When SrCa2P2 (P-3m1) is calculated with r2SCAN, the calculated lowest direct bandgap is 2.28 eV.
When cubic CaMgRh4 (F-43m, no. 216) is calculated with r2SCAN, the Rh 4d electron count per atom (filled states) is 8.4 and the occupied Rh 4d band centre relative to E_F is -2.33 eV.